Ti₂NbZn₆ (P6/mmm)
functional: DFT-r2SCAN
cell volume: 135.5 Å³
number of atoms in the cell: 9
volume per atom: 15.05 Å³

HfTi₃N₄ (P4/mmm)
functional: PET-OMAD-S (machine-learned potential)
unit-cell volume: 79.33 Å³
number of formula units Z: 1

ZnGaGeN₃ (Cc)
functional: r2SCAN+rVV10
conventional cell volume (24 atoms): 271.2 Å³

ordered ScIn₀.₅Ga₀.₅O₃ (P3̄m1)
functional: r2SCAN+D3(BJ)
cell volume V (10 atoms): 120.9 Å³

Pd₃Ni₃Ge₂Si₂ (Cm)
functional: PET-OMat-S (machine-learned potential)
unit cell volume (Z = 2): 288.6 Å³

TaSi4C5 (Cm)
functional: PET-OMat-S (machine-learned potential)
cell volume: 223.2 Å³
number of formula units Z: 2
volume per atom: 11.16 Å³

Lu₂TeS (R3m)
functional: DFT (LDA)
unit-cell volume (hexagonal axes): 259.9 Å³
number of formula units Z: 3
volume per atom: 21.65 Å³

neodymium ditelluride (P4/nmm)
functional: rVV10
conventional cell volume (6 atoms): 193.1 Å³